Formula, Symmetry, Functional, Remark, Result, measured
CsFeCl3·2H2O, "Pcca, no. 54", r2SCAN+U, -, E_above_hull 0.0 meV per atom; density ρ 2.96 g/cm^3, -
BaTbAgTe3, "Cmcm, no. 63", r2SCAN+rVV10, 4f levels left out, E_above_hull 0.0 meV per atom; density ρ 6.79 g/cm^3; formation energy with SOC -1.482 eV atom⁻¹, -
LiHF2, "R-3m, no. 166", r2SCAN, -, E_above_hull 0.0 meV per atom; cohesive energy E_c 3.88 eV atom⁻¹; density ρ 2.30 g/cm^3, density = 2.22 g/cm³
P4N3Cl11, "R3, no. 146", r2SCAN+rVV10, -, E_above_hull 18 meV per atom; cohesive energy E_c 3.17 eV atom⁻¹; density ρ 2.01 g/cm^3, -
Ba2GdO3Br, P4/nmm, r2SCAN, -, E_above_hull 5 meV per atom; cohesive energy E_c 5.67 eV atom⁻¹; density ρ 6.10 g/cm^3, -
CaAcPuO6, P-31c, r2SCAN+U, -, E_above_hull 34 meV per atom; density ρ 6.84 g/cm^3, -
Cs2KNaSn4, "Cmcm, no. 63", r2SCAN, -, E_above_hull 25 meV per atom; cohesive energy E_c 2.40 eV atom⁻¹; density ρ 3.92 g/cm^3; formation energy with SOC -0.359 eV atom⁻¹, -
Cs2AgYF6, "Fm-3m, no. 225", r2SCAN, -, E_above_hull 3 meV per atom; cohesive energy E_c 4.58 eV atom⁻¹; density ρ 4.88 g/cm^3, -
Cs2PtPa3O12, "R-3m, no. 166", r2SCAN, -, E_above_hull 111 meV per atom; cohesive energy E_c 5.93 eV atom⁻¹; density ρ 6.42 g/cm^3; formation energy with SOC -2.611 eV atom⁻¹, -
BeP2N4, R-3, r2SCAN, -, E_above_hull 0.0 meV per atom; cohesive energy E_c 5.10 eV atom⁻¹; density ρ 3.25 g/cm^3, -
BiMnWO6, "Cc, no. 9", r2SCAN+U, -, E_above_hull 47 meV per atom; density ρ 7.68 g/cm^3, -
RbBCl4, "P-421c, no. 114", r2SCAN+rVV10, -, E_above_hull 15 meV per atom; cohesive energy E_c 3.67 eV atom⁻¹; density ρ 2.42 g/cm^3, -
C2H8N6O2, "Pna21, no. 33", r2SCAN+rVV10, -, E_above_hull 208 meV per atom; cohesive energy E_c 4.12 eV atom⁻¹; density ρ 1.67 g/cm^3, -
Cs2PaOBr5, "I4mm, no. 107", r2SCAN+rVV10, -, E_above_hull 27 meV per atom; cohesive energy E_c 4.25 eV atom⁻¹; density ρ 4.72 g/cm^3; formation energy with SOC -2.181 eV atom⁻¹, -
Cs2SrNb6Cl18, "R-3, no. 148", r2SCAN+rVV10, -, E_above_hull 0.0 meV per atom; cohesive energy E_c 4.42 eV atom⁻¹; density ρ 3.80 g/cm^3, -
BaCd2As2S6, "Cmce, no. 64", r2SCAN+rVV10, -, E_above_hull 0.0 meV per atom; cohesive energy E_c 3.56 eV atom⁻¹; density ρ 4.38 g/cm^3, -